First-principles data

| crystal | space group | system | theory | remark | result | lab value |
|---|---|---|---|---|---|---|
| SnTeSe | C2/m | at 600 K | r2SCAN+rVV10 | - | lattice thermal conductivity (κl) along [100] 0.82 W m⁻¹ K⁻¹; phonon thermal conductivity along b 2.2 W m⁻¹ K⁻¹; κL,c 2.2 W m⁻¹ K⁻¹ | - |
| La2Cu3Pd3Ni4 | Cmmm | - | HSE06 hybrid DFT | doubtful: it includes the strain energy of another functional's geometry | formation energy -0.38 eV atom⁻¹ | - |
| (401) CuMg4O5 surface | C2/m | O termination above CuMg4O3 | r2SCAN meta-GGA | - | atom-projected moment m of the Cu atoms closest to the surface 0.57 μ_B | - |
| Au5Al2Bi | Immm | - | r2SCAN meta-GGA | - | L* value 87; CIELAB a* (+ red, − green) 0.00; b* value 3; C*ab 3 | - |
| Hg2P3Cl | C2/c | at 600 K | r2SCAN meta-GGA | - | phonon frequency below which 50% of the heat is carried for a grain size of 100 nm 58 cm⁻¹; phonon frequency below which 90% of the heat is carried for a grain size of 100 nm 267 cm⁻¹ | - |
| C9H7FeO4 | P-1 | - | r2SCAN+rVV10 | - | elastic stiffness constant C44 8.3 GPa; elastic stiffness constant C55 6.8 GPa; elastic stiffness constant C66 10.0 GPa; elastic stiffness constant C14 -3.6 GPa; elastic stiffness constant C15 1.0 GPa; elastic stiffness constant C16 -1.1 GPa | - |
| SrBiO2I | Cmcm | at 600 K | r2SCAN meta-GGA | - | phonon frequency below which 50% of the heat is carried for a grain size of 100 nm 53 cm⁻¹; phonon frequency below which 90% of the heat is carried for a grain size of 100 nm 356 cm⁻¹ | - |
| Mg2TiPd3 | Cmmm | - | r2SCAN meta-GGA | - | Ti-3d N(EF) per eV per Ti atom 1.50; Pd-4d N(EF) per eV per Pd atom 0.25 | - |
| strontium pyroantimonate (Sr2Sb2O7) | Imma | - | HSE06 hybrid DFT | - | theoretical energy gap 3.41 eV | band gap = 3.86 eV |
| IrPTe | P2_1/c | - | r2SCAN meta-GGA | - | Ir root mean square displacement (1D RMSD) at 0 K 0.026 Å; P root mean square displacement (1D RMSD) at 0 K 0.041 Å; Te root mean square displacement (1D RMSD) at 0 K 0.030 Å | - |
| cubic calcium fluoride | - | La_{Ca}–La_{Ca} center | r2SCAN meta-GGA | - | transition level ε(+2/+1) measured from the VBM 6.39 eV; transition level ε(+1/0) measured from the VBM 6.77 eV | - |
| ZnScGaSe2STe | P1 | - | HISS | doubtful: it includes the strain energy of another functional's geometry | formation energy referenced to the P1 phases of ZnScGaSe3Te and ZnScGaS3Te 3.591 meV/atom | - |